{"compound": "Al3As2GaN2", "space_group": "Cm", "method": "PBEsol", "cell volume V [Å³]": 250.0, "number of formula units Z": 2}
{"compound": "Ca2LaGaN (calcium lanthanum gallium nitride)", "space_group": "P4/mmm", "method": "PBEsol", "cell volume V [Å³]": 115.2, "number of formula units Z": 1}
{"compound": "K4CuSb3 (potassium copper antimonide)", "space_group": "I2_12_12_1", "method": "r2SCAN", "unit cell volume (32 atoms) [Å³]": 1155}
{"compound": "PaUAs4 (protactinium uranium arsenide)", "space_group": "Pmma", "method": "r2SCAN", "unit cell volume (12 atoms) [Å³]": 264.2, "volume per atom [Å³]": 22.02}
{"compound": "Cs2HfS4 (cesium hafnium sulfide)", "space_group": "Cmcm", "method": "r2SCAN+rVV10", "cell volume [Å³]": 846.7, "number of formula units Z": 4}
{"compound": "Ba-Ag compound Ba2Ag", "space_group": "Pnma", "method": "r2SCAN+rVV10", "unit cell volume [Å³]": 542.8, "number of formula units Z": 4}
{"compound": "Ca-Mg-In compound CaMg6In2", "space_group": "P4/mmm", "method": "r2SCAN", "unit cell volume (Z = 1) [Å³]": 224.4}
{"compound": "rock-salt strontium monotelluride", "method": "r2SCAN+rVV10", "cell volume V [Å³]": 297.2, "number of formula units Z": 4}
{"compound": "vanadia", "space_group": "P-1", "method": "PBE+D3(BJ)", "unit cell volume [Å³]": 184.0, "number of atoms in the cell": 14}
{"compound": "Pt-Ag compound PtAg", "space_group": "Fd-3m", "method": "EAM (force field)", "volume of the unit cell (32 atoms) [Å³]": 487.8}
{"compound": "indium sulphide", "space_group": "Cc", "method": "PET-OMat-S+D3(BJ) (machine-learned potential)", "cell volume V [Å³]": 504.3, "number of formula units Z": 4}
{"compound": "LiZnGe (lithium zinc germanide)", "space_group": "F-43m", "method": "AM05", "cell volume [Å³]": 192.7, "number of atoms in the cell": 12}
{"compound": "Cl4Cs2F2Pu", "space_group": "C2/m", "method": "r2SCAN+U", "cell volume V (18 atoms) [Å³]": 540.4, "volume per atom [Å³]": 30.02}
{"compound": "PbSi3 (lead silicide)", "space_group": "C2/m", "method": "HSE06", "volume of the conventional unit cell (Z = 4) [Å³]": 386.8}
{"compound": "CsScSe2 (cesium scandium selenide)", "space_group": "R-3m", "method": "vdW-DF-C09", "unit cell volume (hexagonal axes) [Å³]": 337.6, "number of atoms in the cell": 12}
{"compound": "K4Ba2Bi2O (potassium barium bismuth oxide)", "space_group": "I4/mmm", "method": "r2SCAN+rVV10", "cell volume (Z = 2) [Å³]": 606.4}
{"compound": "InAu3O2 (indium gold oxide)", "space_group": "Pmma", "method": "r2SCAN", "volume of the conventional unit cell [Å³]": 231.0, "number of formula units Z": 2}
{"compound": "TiAlO3", "space_group": "R-3", "method": "SevenNet-0 (machine-learned potential)", "unit cell volume (hexagonal axes, 30 atoms) [Å³]": 291.2}
{"compound": "eta′-Cu6Sn5", "method": "r2SCAN", "cell volume V [Å³]": 777.0, "number of formula units Z": 4, "volume per atom [Å³]": 17.66}
{"compound": "AsB4P3", "space_group": "Cm", "method": "r2SCAN", "volume of the unit cell [Å³]": 194.1, "number of formula units Z": 2}
{"compound": "LiCaBiF6 (lithium calcium bismuth fluoride)", "space_group": "P-31c", "method": "r2SCAN", "unit cell volume [Å³]": 257.8, "number of formula units Z": 2}
{"compound": "cadmium titanium oxide", "space_group": "R3c", "method": "MACE-MPA-0+D3(BJ) (machine-learned potential)", "conventional cell volume (hexagonal axes) [Å³]": 343.0, "number of formula units Z": 6}
{"compound": "Li-Mg-Bi compound Li4Mg3Bi", "space_group": "Im-3m", "method": "r2SCAN+rVV10", "volume of the conventional unit cell (Z = 2) [Å³]": 321.8}
{"compound": "Y-Zn-Hg compound Y2ZnHg", "space_group": "Fm-3m", "method": "PET-OMat-S (machine-learned potential)", "volume of the conventional unit cell [Å³]": 392.7, "number of formula units Z": 4}